Computed values

When CrIr₂Pt (space group P4/mmm) is calculated with r2SCAN meta-GGA, the volume per atom is 14.1 Å³ per atom.

When FeAlCrO₄ (space group C2/c) is calculated with r2SCAN+U, the μ_Fe is 3.32 μ_B and the μ_Cr is -2.44 μ_B.

When CaLaSn₄ (space group Cmcm) is calculated with r2SCAN meta-GGA, the Ca-site Vzz is 0.66 ×10²¹ V/m², the Ca quadrupolar asymmetry parameter ηQ is 0.71, the unsigned quadrupole coupling constant (QCC) of Ca is 0.654 MHz, the highest ν_NQR(Ca) is 0.133 MHz, the La-site Vzz is 3.23 ×10²¹ V/m² and the La quadrupolar asymmetry parameter ηQ is 0.44.

We ran r2SCAN meta-GGA on Y₅Co₂Sn (space group I4/mcm) and found that its volume per atom is 25.3 Å³ per atom.